Simulation summary

Compound	Space group	Case	Method	Surface ionization energy [eV]
Cu2Al2Te3S	C2	(11-1) surface, ending in Cu over Te, from the bulk band edges	r2SCAN+rVV10	5.25
orthorhombic ZnPdPt<sub>2</sub>O<sub>6</sub> (010) surface	Cmmm	terminated by a half-occupied layer of ZnPd, with 2 O beneath, from the bulk band edges	HSE06	4.08
tetragonal RaAgPoF (100) surface	P4/nmm	9.4 Å thick film	PBEsol	3.52
orthorhombic Ca<sub>2</sub>ZrO<sub>4</sub> (111) surface	Pbam	terminated by 2 O, with CaO beneath, from the bulk band edges	HSE06	5.99
GdPtSb	F-43m	(100) surface, ending in Pt over GdSb, from the bulk band edges	r2SCAN	4.25
monoclinic Ba<sub>2</sub>Bi<sub>2</sub>O<sub>2</sub>Se<sub>3</sub> (010) surface	C2/m	terminated by Se (out of Ba<sub>2</sub>Bi<sub>2</sub>O<sub>2</sub>Se<sub>3</sub>), with Ba<sub>2</sub>Bi<sub>2</sub>O<sub>2</sub>Se<sub>2</sub> (out of Ba<sub>2</sub>Bi<sub>2</sub>O<sub>2</sub>Se<sub>3</sub>) and Ba<sub>2</sub>Bi<sub>2</sub>O<sub>2</sub>Se<sub>3</sub> beneath, from the bulk band edges	HSE06	5.30
orthorhombic BaRh<sub>2</sub>Ge<sub>4</sub>S<sub>6</sub> (010) surface	Pbca	terminated by a half-occupied layer of Ba, with S beneath, from the bulk band edges	HSE06	2.62
rhombohedral AlCrF<sub>6</sub> (0001) surface	R-3	terminated by a half-occupied layer of Cr, with 3 F beneath, from the bulk band edges	HSE06	10.65
orthorhombic Ba<sub>3</sub>B<sub>2</sub>N<sub>4</sub> (barium nitridoborate)	P2<sub>1</sub>2<sub>1</sub>2<sub>1</sub>	(011) face, terminated by a half-occupied layer of Ba<sub>2</sub>N<sub>2</sub>, with Ba beneath, from the bulk band edges	r2SCAN	3.00
orthorhombic Ca<sub>3</sub>AlP<sub>3</sub> (001) surface	Pnma	terminated by a half-occupied layer of Ca, with Ca beneath, from the bulk band edges	r2SCAN	2.56
monoclinic LiNb<sub>13</sub>O<sub>33</sub> (100) surface	C2/m	terminated by a half-occupied layer of O, with Nb, O, a half-occupied layer of O, NbO, O, a half-occupied layer of O and NbO<sub>2</sub> beneath, from the bulk band edges	HSE06	6.89
InGa3N4	Cm	(010) surface, ending in InGa3N4 over InGa3N4, from the bulk band edges	HSE06	5.97